Simulation summary

## Mg(BH4)2 (I-4m2)
r2SCAN meta-GGA results
V/N: 15.0 Å3/atom

## hexagonal Ta2Be3Sb (P63/mmc)
r2SCAN meta-GGA results
V/N: 13.4 Å3/atom

## hexagonal Mn3BiSb2 (P63/mmc)
r2SCAN meta-GGA results
mass per unit volume: 7.58 g/cm3
formation energy ΔEcp relative to the most competing phases: 4 meV atom⁻¹
atomization energy per atom: 3.01 eV atom⁻¹
DOS at EF: 0.41 per eV per atom

## Cs2LiMoCl6 (Imm2)
r2SCAN+U+rVV10 results
net spin moment: 0.00 μB per atom

## tetragonal B3N2P (I-4m2)
DFT (PBEsol) results
c33: 567.7 GPa
c44: 295.6 GPa
Poisson's ratio νH in the Hill approximation: 0.146
Vickers hardness (empirical model): 38.38 GPa
polycrystalline longitudinal sound velocity: 13.57 km s⁻¹
transverse elastic wave velocity in the polycrystal: 8.736 km s⁻¹

## rhombohedral VNbCB (R3m)
DFT (PBEsol) results
directionally averaged resistivity–mean free path product: 10.92 10⁻¹⁶ Ω m²
in-plane ρλ product: 11.11 10⁻¹⁶ Ω m²
ρ0 × λ (∥ c): 10.55 10⁻¹⁶ Ω m²
Poisson's ratio νH in the Hill approximation: 0.245
polycrystalline longitudinal sound velocity: 8.693 km s⁻¹
transverse elastic wave velocity in the polycrystal: 5.051 km s⁻¹

## rhombohedral Tl4SrV2O8 (R-3m)
r2SCAN+rVV10 results
net spin moment: 0.00 μB per atom

## hexagonal MgPt2Si (10-12) (P63/mmc)
r2SCAN meta-GGA results
work function: 4.14 eV

## hexagonal Ir2CS (P63/mmc)
DFT (PBE) results
remark: doubtful: it includes the strain energy of another functional's geometry
formation enthalpy: 0.75 eV atom⁻¹

## tetragonal Y2AlGe2 (P4/mbm)
the RPA on formation and cohesion (on PBEsol's orbitals) results
RPA energy of formation ΔEf: -0.81 eV atom⁻¹
cohesive energy E_coh from ACFDT-RPA: 4.53 eV atom⁻¹

## ZrGe (Fm-3m)
DFT (PBEsol) results
calculated band gap: 0.00 eV
experiment: ZrGe (Pnma): band gap 0 eV (metallic, no gap)

## trigonal Ne2MoS2 (P3m1)
HSE06 hybrid DFT results
calculated band gap: 2.18 eV

## HgGe3Te4 (Pm-3m)
r2SCAN+rVV10 results
V/N: 26.5 Å3/atom

## A15 niobium stannide (Pm-3n)
DFT (PBEsol) results
logarithmic average phonon frequency ω_log: 14.0 meV
defect-free London length λL: 105 nm
ξ0 (clean limit): 1 nm
spread of SC gap Δ(k) over the FS: 33 %
product λ⟨ω²⟩ of EPC constant and mean square phonon frequency: 748 meV²

## cubic CoBe3 (Pm-3m)
r2SCAN meta-GGA results
mass per unit volume: 4.27 g/cm3
formation energy ΔEcp relative to the most competing phases: 53 meV atom⁻¹
atomization energy per atom: 4.20 eV atom⁻¹
DOS at EF: 0.44 per eV per atom

## cubic AgCu6O8 (Fm-3m)
r2SCAN meta-GGA results
formation enthalpy: -0.57 eV atom⁻¹